According to DFT-r2SCAN, Ti5Zn3 (P4/mmm) has a unit cell volume of 127.4 Å³ and a number of formula units Z of 1.

At the DFT-PBE level, TaRuCoAl (P4mm) shows a cell volume V of 56.42 Å³, a number of formula units Z of 1 and a volume per atom of 14.11 Å³.